Calculated properties

tetragonal YOCl (P4/nmm) was studied in SevenNet-0 (machine-learned potential), where its volume of the unit cell (6 atoms) equals 104.2 Å³.
RbSmO2 (R-3m) was studied in DFT-PBEsol, where its volume of the unit cell (hexagonal axes) equals 211.2 Å³ and its number of atoms in the cell equals 12.
ordered K0.5Na0.5LiSe (#99) was studied in DFT-r2SCAN, where its volume of the unit cell equals 134.3 Å³ and its number of atoms in the cell equals 6.
IrCo2Ag (#156) was studied in DFT-PBE, where its volume of the unit cell (4 atoms) equals 54.76 Å³.
Fe2PtAu (#123) was studied in EAM (force field), where its volume of the unit cell (Z = 1) equals 54.06 Å³.
Ga2S2Se (#109) was studied in DFT-r2SCAN, where its volume of the unit cell equals 498.1 Å³ and its number of atoms in the cell equals 20.
Within r2SCAN+U, Sr3Ca2Fe3O12 (#146) is found to have a volume of the unit cell (hexagonal axes) of 727.8 Å³, a number of formula units Z of 3 and a volume per atom of 12.13 Å³.
B2 TiZn was studied in DFT-r2SCAN, where its volume of the unit cell equals 30.51 Å³ and its number of formula units Z equals 1.
Within DFT-PBE, ZnSnSi2O7 (#5) is found to have a volume of the unit cell (Z = 2) of 258.4 Å³.
Al (#141) was studied in SevenNet-l3i5 (machine-learned potential), where its volume of the unit cell (4 atoms) equals 77.12 Å³.
Mg5Y (#65) was studied in PET-OMAD-S (machine-learned potential), where its volume of the unit cell equals 286.6 Å³, its number of atoms in the cell equals 12 and its volume per atom equals 23.88 Å³.
Within r2SCAN+rVV10, RbPSeS2 (#71) is found to have a volume of the unit cell (20 atoms) of 552.0 Å³.
α-TiNI was studied in r2SCAN+rVV10, where its volume of the unit cell (6 atoms) equals 124.8 Å³.
Within DFT-HSE06, ordered KGa0.5Al0.5O2 (#82) is found to have a volume of the unit cell (16 atoms) of 238.0 Å³ and a volume per atom of 14.87 Å³.
Within MACE-MPA-0 (machine-learned potential), Sc3Ta2N5O2 (#139) is found to have a volume of the unit cell of 305.0 Å³ and a number of atoms in the cell of 24.
C6H4BF3O2 (#2) was studied in r2SCAN+rVV10, where its volume of the unit cell (32 atoms) equals 318.4 Å³.